1. monoclinic Pd₄HfLu₃ (Cm, monoclinic), +1.6% uniaxial strain along [001]: PET-OMat-S (machine-learned potential) (remark: without LO-TO splitting) top zone-centre optical mode 151 cm-1
2. tetragonal Cs₂SbI₅ (I4mm, tetragonal): r²SCAN+rVV10 mean Bader basin volume V_Bader of Cs 41.2 Å³, mean Bader basin volume V_Bader of Sb 26.9 Å³, mean Bader basin volume V_Bader of I 51.7 Å³
3. orthorhombic MoKO₂F₃ (Imma, orthorhombic): DFT (r2SCAN) Mo–O nearest-neighbor distance 1.69 Å, Mo–F nearest-neighbor distance 1.92 Å, K–O nearest-neighbor distance 2.73 Å
4. zircon-type hafnium silicate, Hᵢ-V_O pair: DFT (r2SCAN) (remark: the atom fills the vacancy) charge-state transition level (1+/3+) referenced to the VBM 1.28 eV, charge-state transition level (1−/1+) referenced to the VBM 4.72 eV